| Compound | Symmetry | Case | Method | Remark | Surface energy σ [J m-2] | measured |
|---|---|---|---|---|---|---|
| Pt3Te2 | R32 | (11-20) surface | r²SCAN+rVV10 | - | 1.04 | - |
| Al2SiTe | I-42d | (101) surface, ending in half a plane of Al over Te | r²SCAN+rVV10 | - | 0.93 | - |
| orthorhombic ordered In0.5Al1.5O3(120) | Pna21 | - | r2SCAN | - | 1.69 | - |
| In3GaN4 | Pmn21 | (010) surface | r²SCAN+rVV10 | - | 1.71 | - |
| hexagonal Hf2ZnN(10-10) | P63/mmc | - | r2SCAN | - | 1.66 | - |
| monoclinic lithium aluminum hydride (LiAlH4) | P2/c | (110) facet | r2SCAN | - | 0.32 | - |
| ScNb4C4 | I4/m | (100) surface | r2SCAN | - | 2.40 | - |
| TaNb12In3 | Pmmm | (001) surface | r2SCAN | - | 2.11 | - |
| CuBe3AlO5 | R-3m | (11-23) surface | r2SCAN | may be polar | 1.71 | - |
| tetragonal Rb2AgSbO4(102) | P4/mmm | - | r2SCAN | - | 0.62 | - |
| orthorhombic Cu2SiO3(110) | Cmc21 | t_film = 14.0 Å | LAK | doubtful: it includes the strain energy of another functional's geometry | 0.64 | - |
| orthorhombic Ta4Mn5CoAl2(001) | Amm2 | - | r2SCAN | - | 2.61 | - |
| monoclinic Ca4(O2)F6(201) | C2/m | - | r²SCAN+rVV10 | - | 0.73 | - |
| tetragonal Be2SnSiP4(100) | I-4 | t_film = 10.5 Å | PET-OMat-S+D3(BJ) (machine-learned potential) | - | 1.35 | - |
| orthorhombic titanium monoselenide (TiSe) | Pnma | (101) facet, Se termination above Ti2Se | r2SCAN | - | 0.82 | - |
| monoclinic ZrTi3N3(102) | C2/m | - | r2SCAN | - | 1.81 | - |
| tetragonal BaAu2InSn(110) | P4/nmm | t_film = 7.3 Å | WC | doubtful: it includes the strain energy of another functional's geometry | 0.86 | - |
| YbHg | Pm-3m | (110) surface, 15.6 Å film | r²SCAN+SOC | doubtful: it includes the strain energy of another functional's geometry | 0.90 | - |
| hexagonal cadmium oxide (CdO) | P63/mmc | (11-20) facet, t_film = 9.6 Å | r²SCAN+D4+SOC | doubtful: it includes the strain energy of another functional's geometry | 1.08 | CdO (Fm-3m): mean surface energy 0.5 J/m² (rough surface enthalpy from heat of dissolution of powder, heat of solution calorimetry) |
| tetragonal YMn2GeSi(100) | I4mm | t_film = 5.8 Å | PBEsol | - | 2.17 | - |
| C14 Laves phase KNa2(0001) | - | - | r2SCAN | - | 0.19 | - |
| tetragonal Ti8Si(110) | I4/mmm | - | r2SCAN | - | 1.84 | - |
| trigonal Zr3MoAl2N2(11-20) | P3m1 | t_film = 6.4 Å | PBEsol | - | 1.98 | - |
| cubic WTc2Si(331) | Fm-3m | - | r2SCAN | - | 2.94 | - |
| orthorhombic BaZn2Sb2(010) | Pnma | t_film = 6.7 Å | PBEsol | - | 0.55 | - |
| ThRu4Sb2As10 | C2/m | (001) surface | r2SCAN | may be polar | 1.18 | - |
| anti-K2NiF4-type Ba4Sb2O(101) | - | - | r²SCAN+rVV10 | - | 0.63 | - |
| CuSCN | P63mc | (10-10) surface | r2SCAN | - | 0.15 | - |
| tetragonal Mo4TcGeB2(001) | I4/mcm | - | r2SCAN | - | 2.39 | - |
| orthorhombic Ca3Al2N4(012) | P212121 | - | r2SCAN | - | 1.61 | - |
| cubic Zr4Pd2O(211) | Fd-3m | - | PBEsol | - | 1.93 | - |
| orthorhombic Sc3O4(131) | Cmmm | - | r2SCAN | - | 1.13 | - |